DFT results

MoTe3SeBr (space group P-1, triclinic)
functional: r2SCAN+rVV10
electron occupation of the 4d subshell per molybdenum atom: 5.3
occupied Mo 4d band centre relative to the VBM: -2.45 eV
electron occupation of the 5s subshell per tellurium atom: 1.9
occupied Te 5s band centre relative to the VBM: -11.09 eV
electron occupation of the 5p subshell per tellurium atom: 3.9
occupied Te 5p band centre relative to the VBM: -3.04 eV

KNa2PuCl6 (space group R3, rhombohedral)
functional: r2SCAN+U
electron occupation of the 3p subshell per potassium atom: 6.0
occupied K 3p band centre relative to the VBM: -12.62 eV
electron occupation of the 6d subshell per plutonium atom: 1.8
electron occupation of the 5f subshell per plutonium atom: 5.2
occupied Pu 5f band centre relative to the VBM: -0.54 eV
electron occupation of the 3p subshell per chlorine atom: 5.6

BaSr2WN4 (space group Pbca, orthorhombic)
functional: r2SCAN
electron occupation of the 5p subshell per barium atom: 6.0
occupied Ba 5p band centre relative to the VBM: -12.03 eV
electron occupation of the 5d subshell per tungsten atom: 3.8
occupied W 5d band centre relative to the VBM: -2.93 eV
electron occupation of the 2p subshell per nitrogen atom: 4.4
occupied N 2p band centre relative to the VBM: -1.54 eV

SrLa2Te3 (space group Immm, orthorhombic)
functional: r2SCAN+rVV10
electron occupation of the 5d subshell per lanthanum atom: 2.2
electron occupation of the 4f subshell per lanthanum atom: 0.2
centroid of the occupied La 4f PDOS (EF = 0): -2.20 eV
electron occupation of the 5s subshell per tellurium atom: 1.7
centroid of the occupied Te 5s PDOS (EF = 0): -12.21 eV
electron occupation of the 5p subshell per tellurium atom: 4.7

MgPd3Sn2 (space group C2/m)
functional: r2SCAN
electron occupation of the 4d subshell per palladium atom: 9.4
centroid of the occupied Pd 4d PDOS (EF = 0): -3.33 eV
electron occupation of the 5s subshell per tin atom: 1.5
centroid of the occupied Sn 5s PDOS (EF = 0): -7.63 eV
electron occupation of the 5p subshell per tin atom: 2.8
centroid of the occupied Sn 5p PDOS (EF = 0): -3.32 eV

Sr3Th2UN6 (space group C2/m, monoclinic)
functional: r2SCAN
electron occupation of the 5f subshell per uranium atom: 2.6
centroid of the occupied U 5f PDOS (EF = 0): -2.19 eV
electron occupation of the 2p subshell per nitrogen atom: 4.1
centroid of the occupied N 2p PDOS (EF = 0): -3.37 eV

Gd3OSF5 (space group Pm)
functional: r2SCAN
electron occupation of the 3p subshell per sulfur atom: 4.8
occupied S 3p band centre relative to the VBM: -0.86 eV
electron occupation of the 2p subshell per fluorine atom: 5.5
occupied F 2p band centre relative to the VBM: -4.58 eV

YIn2GaS6 (space group C2/c, monoclinic)
functional: r2SCAN+rVV10
electron occupation of the 4p subshell per gallium atom: 1.7
electron occupation of the 3p subshell per sulfur atom: 4.7
occupied S 3p band centre relative to the VBM: -2.13 eV

Nb6IrSn (space group Pm-3, cubic)
functional: r2SCAN
electron occupation of the 4d subshell per niobium atom: 4.3
centroid of the occupied Nb 4d PDOS (EF = 0): -2.28 eV
electron occupation of the 5d subshell per iridium atom: 7.7
centroid of the occupied Ir 5d PDOS (EF = 0): -3.51 eV
electron occupation of the 5s subshell per tin atom: 1.2
centroid of the occupied Sn 5s PDOS (EF = 0): -8.84 eV

Hf2RhCu (space group P4/mmm, tetragonal)
functional: r2SCAN
electron occupation of the 5d subshell per hafnium atom: 3.0
centroid of the occupied Hf 5d PDOS (EF = 0): -2.72 eV
electron occupation of the 4d subshell per rhodium atom: 8.2
centroid of the occupied Rh 4d PDOS (EF = 0): -3.39 eV
electron occupation of the 3d subshell per copper atom: 9.6
centroid of the occupied Cu 3d PDOS (EF = 0): -3.54 eV

Ba3SrCa3 (space group P6/mmm, hexagonal)
functional: r2SCAN
electron occupation of the 5p subshell per barium atom: 6.0
centroid of the occupied Ba 5p PDOS (EF = 0): -14.74 eV

LaCo2Zn (space group R-3m, rhombohedral)
functional: r2SCAN
electron occupation of the 3d subshell per zinc atom: 9.9
centroid of the occupied Zn 3d PDOS (EF = 0): -7.41 eV

ScCuAgGa (space group F-43m, cubic)
functional: r2SCAN
electron occupation of the 3d subshell per scandium atom: 2.0
centroid of the occupied Sc 3d PDOS (EF = 0): -2.19 eV
electron occupation of the 3d subshell per copper atom: 9.7
centroid of the occupied Cu 3d PDOS (EF = 0): -3.21 eV
electron occupation of the 4d subshell per silver atom: 9.7
centroid of the occupied Ag 4d PDOS (EF = 0): -5.72 eV

CsNaAg2Po2 (space group P-3m1)
functional: r2SCAN+rVV10
electron occupation of the 5p subshell per cesium atom: 6.0
occupied Cs 5p band centre relative to the VBM: -9.19 eV
electron occupation of the 4d subshell per silver atom: 9.9
occupied Ag 4d band centre relative to the VBM: -4.24 eV
electron occupation of the 6p subshell per polonium atom: 5.0
occupied Po 6p band centre relative to the VBM: -2.17 eV

WPdPt14 (space group P4/mmm, tetragonal)
functional: r2SCAN
electron occupation of the 5d subshell per tungsten atom: 4.7
centroid of the occupied W 5d PDOS (EF = 0): -3.96 eV
electron occupation of the 4d subshell per palladium atom: 9.2
centroid of the occupied Pd 4d PDOS (EF = 0): -2.88 eV
electron occupation of the 5d subshell per platinum atom: 8.9
centroid of the occupied Pt 5d PDOS (EF = 0): -3.49 eV

BiInO3 (space group Pcca, orthorhombic)
functional: r2SCAN
electron occupation of the 6s subshell per bismuth atom: 1.7
occupied Bi 6s band centre relative to the VBM: -8.33 eV
electron occupation of the 6p subshell per bismuth atom: 1.4
occupied Bi 6p band centre relative to the VBM: -3.58 eV
electron occupation of the 5s subshell per indium atom: 0.6
occupied In 5s band centre relative to the VBM: -4.92 eV